First-principles data

crystal & system & theory & remark & E$_{trap}$ [eV] \\
\hline
rhombohedral B$_4$C & excess electron self-trapped as a small polaron & DFT (r2SCAN) & no self-trapped carrier was found & 0.00 \\